Simulation summary

| Compound | Functional | Spin moment per V atom [Bohr magnetons] |
|---|---|---|
| C15 ZrV2 | rVV10 | 0.00 |